compound; symmetry; theory; remark; result
H4NiO2Br2; C2/m; HISS; another spin order may be lower; total spin moment 2.00 μB/formula unit
SbB3O6; C2; r2SCAN+rVV10; -; net magnetic moment per formula unit 0.00 μB